At the DFT (PBEsol) level, HfSn2O6 (P-31m, trigonal) shows a static εr of 17.4.

At the DFT (r2SCAN) level, Nb3Ga2N (P4_132, cubic) shows an optical reflectivity R at 450 nm of 49 %, an optical reflectivity R at 550 nm of 51 %, an optical reflectivity R at 633 nm of 55 % and an optical reflectivity R at 650 nm of 55 %.

According to DFT (r2SCAN), Nb2IrPd2 (Immm, orthorhombic) has an absolute value of the nuclear quadrupole coupling constant of palladium of 73.5 MHz and a highest nuclear quadrupole resonance frequency of palladium of 21.6 MHz.

At the hybrid DFT (HSE06) level, NiPdTe4 (P2/m, monoclinic) shows a computed band gap in the presence of spin-orbit coupling of 0.00 eV.

According to optB88-vdW, BaSi (Cmcm, orthorhombic) (remark: doubtful) has a Fermi-surface average of vF of 3.290 10⁵ m/s.

According to r2SCAN+rVV10, C16H16N6O8 (C2) has a convex hull distance ΔE_hull of 350 meV/atom, a cohesion energy of 4.86 eV per atom and a D_calc of 1.62 g cm⁻³.

At the DFT-LDA level, Os2N (P6_3/mmc, hexagonal) shows a formation energy per atom of 0.52 eV per atom.

At the DFT (r2SCAN) level, Pd2AlGe (P2_1, monoclinic) shows a D_calc of 8.73 g cm⁻³, an energy relative to the most stable decomposition products of 82 meV/atom, a cohesion energy of 4.51 eV per atom and a density of states at the Fermi level of 0.33 per eV per atom.

According to r2SCAN with HSE06 band edges, Al(Zr) in BaZr4(PO4)6 (R-3, rhombohedral) (Wyckoff site 6c, atomic coordinates 0, 0, 0.15) (remark: further charges may be stable) has an acceptor level (0/−) above Ev of 1.72 eV and an acceptor level (0/−) below Ec of 4.71 eV.

According to DFT (PBEsol), V(Co)[0] (8-fold site) in Co5Si3 (P6_3/mcm, hexagonal) (supercell size: 32 atoms) has a mean outward relaxation of the nearest neighbours around the defect of -0.084 angstrom and a maximum host-atom displacement Δr_max of 0.101 angstrom.

According to DFT (r2SCAN), ScRhIrZn (F-43m, cubic) has a ⟨q_Bader⟩(Sc) of 1.60 e, a ⟨q_Bader⟩(Rh) of -0.74 e, a ⟨q_Bader⟩(Ir) of -1.27 e and a ⟨q_Bader⟩(Zn) of 0.40 e.

At the hybrid DFT (HSE06) level, YCoFeSi2 (I-4m2, tetragonal) shows a density of states N(E) averaged over approximately EF ± 0.4 eV of 0.306 states/eV per atom.

According to r2SCAN+rVV10 with HSE06 band edges, rhombohedral RbDyO2(10-14) on a tetragonal Ga2Te5(121) substrate, coincidence cell 2 (remark: 4f levels left out) has a hole barrier from RbDyO2 into Ga2Te5 of -0.591 eV and an electron barrier from Ga2Te5 into RbDyO2 of 2.95 eV.

According to DFT (r2SCAN), a dilute S dopant in YPd2Ge2 (I4/mmm, tetragonal) (remark: it replaces Ge) has a ΔH_sol at saturation of 2.17 eV and a volume change of -1.5 Å³ per solute atom.

According to hybrid DFT (HSE06), KRbTl2O2 (Cm, monoclinic) (-2.4% (010) biaxial strain) has a computed Eg (direct) of 2.597 eV.

According to r2SCAN+rVV10, Rb2SnP2 (Ibam, orthorhombic) has a Sn–P nearest-neighbor distance of 2.54 angstrom and a Rb–P nearest-neighbor distance of 3.45 angstrom.